Computed values

When ZnNaP in P6₃/mmc, #194 (temperature: 300) is calculated with Boltzmann equation in PET-OMAD (on a structure that the potential relaxed and DFT didn't), the free path beyond which half of the heat is carried at 300 K by the Boltzmann equation in a learned potential is 8.9 nm.
We ran Boltzmann equation in PET-MAD (on a structure that the potential relaxed and DFT didn't) on GeSiO4 in I-4 (temperature: 300) and found that its free path beyond which half of the heat is carried at 300 K by the Boltzmann equation in a learned potential is 24.5 nm.